| Crystal | Space group | Method | Result | experimental value |
|---|---|---|---|---|
| orthorhombic BeThN₂ | Pnma, no. 62 | r2SCAN | shear modulus 69 GPa; Young's modulus 175 GPa | - |
| tetragonal YHfIr₂ | P4/mmm, no. 123 | r2SCAN | shear modulus 58.8 GPa; Young's modulus 158 GPa; Poisson ratio 0.34; density 14.5 g/cm³; hydrostatic bulk modulus 168 GPa; universal anisotropy index 0.04 | - |
| orthorhombic CsTa₃Te₂S₄ | Amm2, no. 38 | r2SCAN | shear modulus 19 GPa; Young's modulus 49 GPa | - |
| wurtzite HgS | P63mc | r2SCAN+rVV10 | shear modulus 13.2 GPa; Young's modulus 37.0 GPa; Poisson ratio 0.40; density 7.54 g/cm³; hydrostatic bulk modulus 61.5 GPa; universal anisotropy index 0.31 | HgS (cinnabar, P3121): density 8 g/cm³; HgS (phase not stated): bulk modulus 68.6 GPa |
| orthorhombic Ta₂Nb₃Fe | Cmmm, no. 65 | r2SCAN | shear modulus 49.0 GPa; Young's modulus 135 GPa; Poisson ratio 0.37; density 11.4 g/cm³; hydrostatic bulk modulus 175 GPa; universal anisotropy index 0.75 | - |
| tetragonal BaCu₄TiO(PO₄)₄ | P42₁2, no. 90 | r2SCAN | shear modulus 39.5 GPa; Young's modulus 102 GPa; Poisson ratio 0.29; density 4.21 g/cm³; hydrostatic bulk modulus 79.1 GPa; universal anisotropy index 1.0 | - |
| monoclinic SrLaCrRuO₆ | P2₁, no. 4 | r2SCAN | shear modulus 73 GPa; Young's modulus 194 GPa | - |
| rhombohedral LiNbF₆ | R-3, no. 148 | r2SCAN | shear modulus 18.6 GPa; Young's modulus 37.2 GPa; Poisson ratio 0.00; density 3.34 g/cm³; hydrostatic bulk modulus 9.5 GPa; universal anisotropy index 1.9 | - |